Simulation summary

AmBrCl2 [Pm] / HSE06 / calculated least direct gap 2.48 eV
ZrFe5B2 [Immm], spins ferromagnetic / PBEsol / magnetic moment 1.10 μB per atom
Ba4Nb2WO12 [R3m], electrons / HSE06 + SOC / highest power factor over relaxation time (300 K) 6.6 ×10¹⁰ W/(m K² s) / highest power factor over relaxation time (600 K) 22 ×10¹⁰ W/(m K² s) / highest power factor over relaxation time (900 K) 37 ×10¹⁰ W/(m K² s)
NaBiPo2 [R-3m] / HSE06 / calculated band gap 0.76 eV
Ni4Pt7 [P-1] / LDA / spin polarisation near the Fermi level -33.77 % / largest spin moment on one atom 0.740 μB
Ga2BaTe4 [P4/nbm] / r²SCAN+rVV10 shifted to the HSE06 gap / refractive index at 589 nm (across c) 3.11 / refractive index at 589 nm (along c) 3.47
rhombohedral KNdTe2 (10-14) covered by SiO2 (100) (P41212) / r²SCAN+rVV10 / shortest distance across 2.13 Å
Ag6CaBa12 [Im-3] / r2SCAN / field gradient Vzz (Ba) -3.00 ×10²¹ V/m² / field gradient's asymmetry (Ba) 0.65 / quadrupole coupling size (Ba) 17.1 MHz / highest NQR line (Ba) 9.14 MHz / field gradient Vzz (Ca) 0.00 ×10²¹ V/m² / field gradient Vzz (Ag) 7.64 ×10²¹ V/m²